Compound	Space group	Functional	Remark	Result
Ba2 Ga1 Se3	Immm, No. 71	r²SCAN	-	cell volume 386.4 Å³; number of atoms in the cell 12; volume per atom 32.20 Å³
Al3 Y3 Zn2	Cmcm, No. 63	r²SCAN	-	conventional cell volume (32 atoms) 689.2 Å³
Ag1 Se4 Sr2 Y1	P2/m, No. 10	LDA	-	unit cell volume (Z = 1) 203.6 Å³
Al3 As1 Bi4 In2	R3m, No. 160	HSE	-	cell volume V (hexagonal axes, 30 atoms) 974.4 Å³
C2 Cr1 Sc1	P6_3/mmc, No. 194	BLYP	-	unit cell volume (8 atoms) 85.83 Å³
4H-Ag	P63/mmc	LDA	-	conventional cell volume (4 atoms) 64.28 Å³
As1 Au1 Sr2	Fm-3m, No. 225	HSE	-	unit cell volume (Z = 4) 445.8 Å³; volume per atom 27.86 Å³
Co1 Nb1 Se2	P-4m2, No. 115	LDA	-	unit cell volume (Z = 1) 78.58 Å³; volume per atom 19.65 Å³
Cl6 Pb2 Rb1 Tl1	R3, No. 146	r²SCAN	-	conventional cell volume (hexagonal axes) 1025 Å³; number of formula units Z 3
As1 Ba2 Cs2 Sb1	P4mm, No. 99	r²SCAN	-	unit cell volume 297.1 Å³; number of formula units Z 1
O3 Ra1 Ti1	Cmcm, No. 63	r2SCANh	-	unit-cell volume 374.6 Å³; number of formula units Z 4; volume per atom 18.73 Å³
Co2 Ge1 O5	Pnnm, No. 58	r2SCAN+U	-	unit cell volume (32 atoms) 370.6 Å³
Sn3S5Se	P3m1	PBE+D3(BJ)	-	unit cell volume 207.1 Å³; number of atoms in the cell 9
In4 N3 Te1	Pm-3m, No. 221	PET-OMAD-S (machine-learned potential)	-	volume of the conventional unit cell 140.1 Å³; number of formula units Z 1
β-lithium metagallate	-	r2SCANh	-	unit cell volume (Z = 4) 170.2 Å³
Co3Ni	P63/mmc	r²SCAN	-	cell volume V 84.72 Å³; number of atoms in the cell 8
H3 Mn1 Na1	Pm-3m, No. 221	GGA-PBEsol	not the ground state	unit cell volume (Z = 1) 50.36 Å³
Li2PbI4	C2/m	r²SCAN	-	unit cell volume (Z = 2) 537.2 Å³
Y11Al2Ge8	I4/mmm	r²SCAN	-	unit-cell volume 1980 Å³; number of formula units Z 4
Cl1 F3 Hf1	P2_1/m, No. 11	rev-vdW-DF2	-	unit-cell volume (Z = 2) 172.4 Å³
Ca1 In1 N1 Y2	P4/mmm, No. 123	rSCAN	-	cell volume V (Z = 1) 112.7 Å³
PbCd2SeTe2	I4/mmm	GGA-PBEsol	-	conventional cell volume (12 atoms) 328.1 Å³; volume per atom 27.35 Å³
NaCuHf2Se5	Cmcm	GGA-PBE	-	unit cell volume 877.0 Å³; number of formula units Z 4
Ni1 Ru3	Pmmm, No. 47	GGA-PBEsol	-	volume of the unit cell (Z = 1) 50.73 Å³; volume per atom 12.68 Å³